DFT results

amorphous Si80B20 oxynitride with 29% N | r²SCAN+rVV10 (remark: a learned potential made the glass) | vibrational entropy at 300 K: 1.49 k_B per atom | zero-point energy: 112 meV/atom
amorphous C58H42 at 1.944 g/cm³ | r²SCAN+rVV10 (remark: a learned potential made the glass; the glass is under strong stress) | vibrational entropy at 300 K: 0.610 k_B per atom | zero-point energy: 230 meV/atom
amorphous Co₀.₅₅B₀.₃P₀.₀₉Sc₀.₀₆ | r²SCAN (remark: a learned potential made the glass) | vibrational entropy at 300 K: 2.54 k_B per atom | zero-point energy: 59.6 meV/atom
amorphous W₀.₇₅Al₀.₁₈Ta₀.₀₇ | r²SCAN (remark: a learned potential made the glass; some cells are partly ordered) | vibrational entropy at 300 K: 4.20 k_B per atom | zero-point energy: 30.9 meV/atom
amorphous Hf55Si45 oxide | r²SCAN+rVV10 (remark: a learned potential made the glass) | vibrational entropy at 300 K: 2.13 k_B per atom | zero-point energy: 84.0 meV/atom
amorphous Hf80Ba20 oxide | r²SCAN+rVV10 (remark: a learned potential made the glass) | vibrational entropy at 300 K: 2.68 k_B per atom | zero-point energy: 63.1 meV/atom
non-crystalline Si–Al–B–O (17.9 at.% Si, 9.5 at.% Al, 9.1 at.% B and 63.6 at.% O) | r²SCAN+rVV10 (remark: a learned potential made the glass) | vibrational entropy at 300 K: 1.67 k_B per atom | zero-point energy: 107 meV/atom
amorphous C38Si32H30 at 2.002 g/cm³ | r²SCAN+rVV10 (remark: a learned potential made the glass) | vibrational entropy at 300 K: 1.048 k_B per atom | zero-point energy: 153 meV/atom
amorphous InGaSnOx (In:Ga:Sn = 57:24:19) | r²SCAN+rVV10 (remark: a learned potential made the glass) | vibrational entropy at 300 K: 2.54 k_B per atom | zero-point energy: 64.4 meV/atom
amorphous Se₀.₆₄Ge₀.₂₄Ga₀.₁₂ | r²SCAN+rVV10 (remark: a learned potential made the glass) | vibrational entropy at 300 K: 4.69 k_B per atom | zero-point energy: 28.5 meV/atom
amorphous Fe₀.₇₄Si₀.₁₆Ta₀.₁ | r²SCAN (remark: a learned potential made the glass) | vibrational entropy at 300 K: 3.50 k_B per atom | zero-point energy: 39.0 meV/atom
amorphous Te-As (10 at.% As, balance Te) | r²SCAN+rVV10 (remark: a learned potential made the glass) | vibrational entropy at 300 K: 6.18 k_B per atom | zero-point energy: 16.7 meV/atom
amorphous La₀.₇₈Ta₀.₁₄Zr₀.₀₈O₁.₆₈ | r²SCAN+rVV10 (remark: a learned potential made the glass) | vibrational entropy at 300 K: 3.03 k_B per atom | zero-point energy: 53.5 meV/atom
amorphous Co₀.₇₁P₀.₂B₀.₀₉ | r²SCAN (remark: a learned potential made the glass) | vibrational entropy at 300 K: 3.07 k_B per atom | zero-point energy: 46.9 meV/atom
amorphous Al30Si30Y26P14 oxide | r²SCAN+rVV10 (remark: a learned potential made the glass) | vibrational entropy at 300 K: 1.90 k_B per atom | zero-point energy: 91.1 meV/atom
amorphous Sn₀.₆₄Mg₀.₂₉Ga₀.₀₇O₁.₆₈ | r²SCAN+rVV10 (remark: a learned potential made the glass) | vibrational entropy at 300 K: 2.26 k_B per atom | zero-point energy: 69.8 meV/atom